monoclinic potassium iron platinum oxide (K$_{2}$FePt$_{2}$O$_{6}$) [C2/m] / r2SCAN+U / energy above hull 39 meV/atom / density 6.69 g/cm³ / formation energy with spin-orbit coupling -1.279 eV/atom
AlB2-type NbB$_{2}$ / DFT (PBEsol) / elastic constant C13 192.9 GPa / elastic constant C33 470.9 GPa / elastic constant C44 235.5 GPa / Poisson's ratio (Hill average) 0.205 / longitudinal speed of sound in a polycrystal 9.267 km/s / transverse speed of sound in a polycrystal 5.645 km/s
monoclinic BaMo$_{2}$TeO$_{9}$ [P2$_{1}$] / r2SCAN meta-GGA (remark: signs depend on the cell's orientation) / piezoelectric stress coefficient (e34) 0.20 C/m² / piezoelectric stress coefficient (e36) 0.36 C/m²
tetragonal Zn$_{2}$PI [I-42d] / r2SCAN meta-GGA / shear modulus 21 GPa / Young's modulus 54 GPa